DFT results

formula  space group  functional  result
rhombohedral Ba₂Cu₅Zn₁₂  R-3m  DFT (r2SCAN)  d_NN(Cu–Zn) 2.52 Å; shortest Cu–Cu bond length 2.56 Å; d_NN(Ba–Zn) 3.27 Å
monoclinic K₃Tl₃AgBr₈  C2/m  r2SCAN+rVV10  d_NN(Ag–Br) 2.60 Å; d_NN(K–Br) 3.20 Å; d_NN(Tl–Br) 3.28 Å
monoclinic Tl₄OBrCl  P2₁/m  r2SCAN+rVV10  d_NN(Tl–O) 2.32 Å; d_NN(Tl–Cl) 3.03 Å; d_NN(Tl–Br) 3.23 Å
monoclinic Li₃TlRh₂O₆  C2/m  DFT (r2SCAN)  d_NN(Li–O) 2.00 Å; d_NN(Rh–O) 2.07 Å; d_NN(Tl–O) 2.26 Å
orthorhombic Ca₃La₂Si₄  Pnma  DFT (r2SCAN)  shortest Si–Si bond length 2.43 Å; d_NN(Ca–Si) 2.99 Å; d_NN(La–Si) 3.17 Å
CdTlSb  Pnma  r2SCAN+rVV10  d_NN(Cd–Sb) 2.88 Å; d_NN(Tl–Sb) 3.38 Å
hexagonal Y₂PdAs₂  P6₃mc  DFT (r2SCAN)  d_NN(Pd–As) 2.48 Å; d_NN(Y–As) 2.92 Å
trigonal Er₂H₂IBr₃  P3m1  r2SCAN+rVV10  d_NN(Er–H) 2.20 Å; d_NN(Er–Br) 2.89 Å; d_NN(H–Br) 2.89 Å; d_NN(H–I) 3.04 Å
ScCu2Zn9  I41/amd  DFT (r2SCAN)  shortest Zn–Zn bond length 2.48 Å; d_NN(Cu–Zn) 2.49 Å; d_NN(Sc–Zn) 3.14 Å
orthorhombic Sr₃Ir₈B₆  Fmmm  DFT (r2SCAN)  d_NN(Ir–B) 2.14 Å; d_NN(Sr–B) 3.03 Å; shortest Sr–Sr bond length 3.11 Å
cubic K3Sb  Fm-3m  r2SCAN+rVV10  shortest K–K bond length 3.63 Å; d_NN(K–Sb) 3.63 Å
triclinic Rb₂AgPS₄  P-1  r2SCAN+rVV10  d_NN(P–S) 2.03 Å; d_NN(Ag–S) 2.46 Å; d_NN(Rb–S) 3.25 Å